r2SCAN+rVV10 gives Ag<sub>2</sub>Ga<sub>2</sub>Te<sub>3</sub>Se in C2 an average electron effective mass of 0.10 m_e.
r2SCANh, of the electrons alone, at long wavelengths predicts that zinc molybdenum nitride (ZnMoN<sub>2</sub>) in P6<sub>3</sub>mc has a birefringence of 0.630 and an optical refractive index of 3.491.
DFT-PBEsol gives intermetallic Sc<sub>3</sub>Ir<sub>2</sub>In<sub>3</sub>(10-10) surface in P-62m (slab thickness = 12.8 Å) a surface energy of 1.70 J/m^2.
DFT (r2SCAN) gives iridium tin germanide (Ir<sub>2</sub>SnGe) in Pmmn a single-crystal elastic constant C44 of 83.9 GPa, a single-crystal elastic constant C55 of 29.3 GPa and a single-crystal elastic constant C66 of 108 GPa.
r2SCAN with spin-orbit coupling, by independent particles and with the shift to HSE06's gap, at long wavelengths predicts that strontium gold oxide (Sr<sub>2</sub>AuO<sub>3</sub>) in C2/m (gap: HSE06, wavelength: 589, thickness: 500) has a long-wavelength refractive index (IPA + SOC) of 2.39 and a static birefringence Δn (IPA, with SOC) of 0.622.
DFT-PBEsol gives B3 beryllium telluride a mean atomic volume of 22.1 Å³ per atom.
r2SCAN+rVV10 gives 1L-HfSe<sub>2</sub>/MoSi<sub>2</sub> (110) a work of adhesion W<sub>adh</sub> for rigid separation of 0.722 J/m^2, an out-of-plane spacing between the 2D layer and the electrode of 2.86 Å, a contact work function of 4.14 eV and a shift of the vacuum level caused by the 2D overlayer of 0.706 eV.
DFT (r2SCAN) predicts that magnesium gold germanide (MgAu<sub>2</sub>Ge) in P2<sub>1</sub>/m has a Ge quadrupolar coupling constant C<sub>Q</sub> (absolute value) of 28.6 MHz and a Ge NQR frequency ν<sub>NQR</sub> (highest line) of 4.72 MHz.
PET-OMat-S (machine-learned potential) gives AgIn5S4Se4 in P-42m a second-order elastic constant C<sub>44</sub> of 15.86 GPa, a Poisson's ratio (Voigt–Reuss–Hill average) of 0.278, a speed of sound (longitudinal, polycrystalline) of 3.066 km s⁻¹, a polycrystalline transverse sound velocity of 1.699 km s⁻¹ and a Debye temperature from elastic constants of 184.2 K.
r2SCAN+U gives EuVF6 in R-3 a plasma frequency of 0.49 eV, a Fermi velocity v<sub>F</sub> (rms) of 0.50 ×10⁵ m/s, a figure of merit ρ<sub>0λ</sub> of 113 ×10⁻¹⁶ Ω m², a minimum plasma frequency of 0.42 eV, a maximum Drude plasma frequency of 0.60 eV and a product of bulk resistivity and mean free path (ρ<sub>0λ</sub>) along the optimal axis of 81.8 ×10⁻¹⁶ Ω m².
r2SCAN with hybrid band edges gives the 4H-SiC/a-Ta<sub>0.5</sub>Tm<sub>0.5</sub>O<sub>1.71</sub>N<sub>0.19</sub> interface (remark: a learned potential made the glass; this method failed a lab check: barrier for electrons; 4f levels left out) a conduction band discontinuity ΔE<sub>c</sub> (positive if higher in Ta<sub>0.5</sub>Tm<sub>0.5</sub>O<sub>1.71</sub>N<sub>0.19</sub>) of 0.0360 eV.
hybrid DFT (HSE06) predicts that SnGe<sub>2</sub>SiSe<sub>8</sub> in P-4 ((100) biaxial strain, ε = -0.5%) has a theoretical E<sub>gap</sub> of 2.72 eV.
DFT (r2SCAN) predicts that intermetallic CaRhAu in Imma has an E<sub>f</sub> of -0.58 eV/atom.
r2SCAN shifted to the HSE06 gap gives KNaCmF<sub>6</sub> in P-3 a long-wavelength refractive index of 1.71, an electronic dielectric constant of 2.91, an index of refraction n for 589 nm light of 2.05, an optical birefringence (λ → ∞) of 0.060, a birefringence at a wavelength of 589 nm of 0.236 and an absorption threshold for vertical transitions at α = 1 μm⁻¹ of 2.20 eV.
a learned potential predicts that non-crystalline SiMgScO<sub>x</sub>N<sub>y</sub> (Si:Mg:Sc = 50:28:22, O:N = 83:17) has a mass density ρ<sub>m</sub> of 2.909 g/cm^3, a number of atoms per unit volume of 80.630 atoms/nm³ and an average coordination number of the cations of 4.611.
r2SCAN+rVV10 with HSE06 band edges predicts that a BaF<sub>2</sub> (110) [Fm-3m]/GaN (110) [F-43m] stack has a valence band discontinuity ΔE<sub>v</sub> (positive if higher in BaF<sub>2</sub>) of -4.86 eV and a conduction band discontinuity ΔE<sub>c</sub> (positive if higher in BaF<sub>2</sub>) of 0.974 eV.